DFT results

Li2HF (C2/m) was studied in GGA-PBEsol, where its average distance d_avg from F to the 6 nearest atoms equals 1.996 angstrom and its average distance d_avg from H to the 6 nearest atoms equals 2.008 angstrom.